r2SCAN+U predicts that NiGeIrO6 [P-31c] has a NN Ge–O separation of 1.89 Å, a NN Ir–O separation of 1.93 Å and a NN Ni–O separation of 2.09 Å.
DFT (PBEsol) gives trigonal Cd₃HgSe₃Te [P3m1] (with the lattice vectors of HgZn₃Se₃Te) a lowest zone-center optical phonon frequency (negative if imaginary) of -27.88 cm^-1.